Q: What does r2SCAN+rVV10 give for PdHfSe3 (P-3m1) (no spin)?
A: The heat of formation is -0.94 eV per atom.

Q: What does r²SCAN give for orthorhombic La6Ga2Bi (Immm, orthorhombic)?
A: The magnitude of the spin contribution to the lanthanum magnetic moment in the presence of SOC is 0.21 μB and the net spin moment μ_S from a spin-orbit calculation is 3.00 μB per formula unit.